{"formula": "K5Li2EuF10", "sg": "No. 62", "xc": "hybrid DFT (HSE06)", "computed E_gap [eV]": 5.10}
{"formula": "Pb2TiSe2S2", "sg": "Fmm2", "case": "on the lattice of Cd2TiSe2S2", "xc": "HISS", "computed E_gap [eV]": 0.00}
{"formula": "CaSnCl4", "sg": "No. 12", "xc": "rVV10", "computed E_gap [eV]": 2.86}
{"formula": "ZrSeS2", "sg": "No. 11", "xc": "hybrid DFT (HSE06)", "computed E_gap [eV]": 1.28}